First-principles data

Within at 0 K, r2SCAN, LiSiAsTe (Pca2₁) is found to have a maximum clamped Pockels coefficient r^S of 3.08 pm/V, a clamped n³r along the optimal direction of 65.7 pm/V and a maximum ratio of clamped n³r to the dielectric constant in the field direction of 5.89 pm/V.